* TiWB2 [Amm2]: PBEsol conventional cell volume 80.93 Å³, number of atoms in the cell 8
* AuGa₃In₂Sb₆ [P3m1, No. 156]: LDA cell volume 352.8 Å³, number of formula units Z 1